With Boltzmann equation in the hybrid HSE06, we obtain for Ba2P2Se6 (P2_1/c, No. 14) a wave-like tunneling fraction of κ_L at 300 K from the Boltzmann transport equation with HSE06 of 15.34 %, an anisotropy factor κ_lat(max)/κ_lat(min) at T = 300 K from the BTE with the HSE06 hybrid functional of 1.53, a lattice thermal conductivity along the least conductive direction at 300 K (BTE, HSE06) of 0.63 W m⁻¹ K⁻¹, a mode-averaged relative phonon linewidth ⟨Γ/ω⟩ (HSE06 + BTE, 300 K) of 3.05 % and a Tr(κ_ph)/3 at 300 K at the HSE06 level of 0.751 W m⁻¹ K⁻¹.